Calculations on BaSrZnGa in R3m, #160 with r2SCAN+rVV10 yield a bulk modulus (K) of 18.3 GPa.

Calculations on C8H12Cd2O11 in P-1, #2 with r2SCAN+rVV10 yield a bulk modulus (K) of 30.5 GPa.

Calculations on LaSnF7 in P21/c, #14 with r2SCAN yield a bulk modulus (K) of 36.8 GPa.

Calculations on LaY2Ag3 in P4/mmm with r2SCAN yield a bulk modulus (K) of 65.1 GPa.

With r2SCAN, we obtain for MoPd9Au2 in P4/mmm a bulk modulus (K) of 186 GPa.

Calculations on Hf4PtGa in P4/mcc, #124 with r2SCAN yield a bulk modulus (K) of 140 GPa.

Calculations on La6CoIr in R-3 with r2SCAN yield a bulk modulus (K) of 34.3 GPa.

In the lab, TiO2 (rutile, P42/mnm) shows a bulk modulus of 216 GPa (isothermal). With r2SCAN, we obtain for brookite TiO2 in Pbca a bulk modulus (K) of 216 GPa.